DFT results

Q: What does r²SCAN give for γ-BaAlF5 [P21]?
A: The k²_max (thickness-shear mode) is 11.6 %, the maximum clamped-film piezoelectric constant e31,f is 0.81 C/m2 and the energy-harvesting figure of merit FOM_max is 6.9 GPa.

Task: estimate the r²SCAN result for CaAlAsO [P63mc].
Answer: k²_max (thickness-shear mode) 4.6 %, maximum clamped-film piezoelectric constant e31,f 0.59 C/m2 and energy-harvesting figure of merit FOM_max 3.7 GPa

Task: estimate the r²SCAN result for tetragonal Na5Ho4Si4O16F [I-4].
Answer: k²_max (thickness-shear mode) 0.6 %, maximum clamped-film piezoelectric constant e31,f 0.35 C/m2 and energy-harvesting figure of merit FOM_max 1.0 GPa

Task: estimate the r2SCAN+U and HSE06 result for orthorhombic Li3CrO4 (lithium chromate(V)) [P2_12_12_1].
Answer: k²_max (thickness-shear mode) 0.2 %, maximum clamped-film piezoelectric constant e31,f 0.09 C/m2 and energy-harvesting figure of merit FOM_max 0.1 GPa

Task: estimate the r²SCAN result for trigonal CaZn7O8 [P3m1].
Answer: k²_max (thickness-shear mode) 18.9 %, maximum clamped-film piezoelectric constant e31,f 1.37 C/m2 and energy-harvesting figure of merit FOM_max 20.2 GPa

Task: estimate the r2SCAN and PBEsol+U result for wurtz-kesterite Li2CoSnS4.
Answer: k²_max (thickness-shear mode) 1.6 %, maximum clamped-film piezoelectric constant e31,f 0.21 C/m2 and energy-harvesting figure of merit FOM_max 0.61 GPa

Q: What does r2SCAN+rVV10 and r2SCAN give for rhombohedral HgIn4P4S [R3m]?
A: The k²_max (thickness-shear mode) is 0.3 %, the maximum clamped-film piezoelectric constant e31,f is 0.16 C/m2 and the energy-harvesting figure of merit FOM_max is 0.2 GPa.

Task: estimate the r²SCAN result for tetragonal Rb4CdV5O15Cl [P4].
Answer: k²_max (thickness-shear mode) 10.4 %, maximum clamped-film piezoelectric constant e31,f 0.51 C/m2 and energy-harvesting figure of merit FOM_max 3.8 GPa

Task: estimate the r2SCAN+rVV10 and r2SCAN result for monoclinic Sn3GeS4 [Pm].
Answer: k²_max (thickness-shear mode) 1.5 %, maximum clamped-film piezoelectric constant e31,f 0.32 C/m2 and energy-harvesting figure of merit FOM_max 0.41 GPa